First-principles data

- Ga2AsSb (P3m1): r2SCAN unit cell volume (4 atoms) 103.4 Å³
- cubic Mn-Cu compound MnCu₃ (Pm-3m, no. 221): revTPSS (remark: not the ground state) unit cell volume (Z = 1) 47.91 Å³
- KSr2Rh (P-3m1): r2SCAN volume of the unit cell 182.9 Å³, number of atoms in the cell 4, volume per atom 45.73 Å³
- Cr (Im-3m): LDA (remark: doubtful) volume of the unit cell 21.72 Å³, number of atoms in the cell 2
- orthorhombic Na(ClO₄)He₄ (Amm2, no. 38): PBE0 unit cell volume 388.8 Å³, number of atoms in the cell 20, volume per atom 19.44 Å³
- zinc-blende SiGe (F-43m): r2SCAN unit cell volume 170.4 Å³, number of formula units Z 4
- tetragonal ScHfSb (scandium hafnium antimonide) (P4/nmm, no. 129): SOGGA cell volume V 132.0 Å³, number of formula units Z 2, volume per atom 21.99 Å³
- rhombohedral CsTl₂BiF₆ (cesium thallium bismuth fluoride) (R3, no. 146): r2SCAN (remark: doubtful: two programs disagree under PBEsol) conventional cell volume (hexagonal axes, Z = 3) 665.3 Å³, volume per atom 22.18 Å³